Simulation summary

Calculations on Dy4O7BCl (space group P2_1/c, no. 14) with r²SCAN yield an electron density of states mass of 8.2 m_e, an effective density of conduction states at 300 K of 5.9e+20 per cm³, a distance to the next conduction band of 0.00 eV, a hole mass of 7.6 m_e, a hole density of states mass of 6.7 m_e and an effective density of valence states at 300 K of 4.3e+20 per cm³.